According to r2SCAN, cubic Ba2MgPoO6 (Fm-3m) has an energy above hull of 0.0 meV/atom, a cohesive energy of 4.79 eV/atom, a density of 7.03 g/cm³ and a formation energy with spin-orbit coupling of -2.216 eV/atom.
At the AMSET (on r2SCAN's bands) level, orthorhombic Mg3V2O8 (magnesium orthovanadate) (Cmce) shows a mobility of electrons in the photodiode of 3.4 cm²/(V s) and a mobility of holes in the photodiode of 5.0 cm²/(V s).